compound & symmetry & case & theory & result \\
\hline
LiNiSi(012) surface & #62 & non-spin-polarized & r2SCAN & WF 2.90 eV \\
La2NiZn & Amm2 & at 1.5 GPa & rVV10 & density of states within about 0.2 eV of the Fermi energy 1.067 states/eV per atom; average vF 2.414 10⁵ m/s \\